Calculated properties

Formula & Symmetry & System & Theory & Remark & Result \\
\hline
Y3CuGeSe7 & P6_3 & Mg replacing Y (MgY) & HSE06 & further charges may be stable & charge-state transition level (0/1-) referenced to the VBM 0.32 eV; charge-state transition level (0/1-) under the CBM 1.74 eV \\
Zr6Ga2FeN3 & C2/m & - & optB86b-vdW & - & net spin moment 0.15 μB per atom \\
KNaBeI4 & P2_1/m & - & r²SCAN+rVV10 & - & formation energy from the elements -1.17 eV/atom \\
In4Te3Se & P2/c & - & r²SCAN+rVV10 & - & mean atoms-in-molecules (AIM) charge on In 0.72 e; mean atoms-in-molecules (AIM) charge on Te -0.66 e; mean atoms-in-molecules (AIM) charge on Se -0.90 e \\
Cd3ZnO4 & P-43m & - & MS-B86bl & - & average volume per atom 15.7 Å3/atom \\
Mg2Sn2Sb3N & C2 & - & r²SCAN & - & formation energy from the elements -0.18 eV/atom \\
K2LiAlH6 & R-3m & - & r²SCAN shifted to the HSE06 gap & - & ordinary refractive index at 589 nm 1.79; refractive index n in the crystallographic c direction at λ = 589 nm 1.80 \\
UNI & P4/nmm & - & r²SCAN+rVV10 & - & calculated energy gap Eg in the insulating spin channel 2.84 eV \\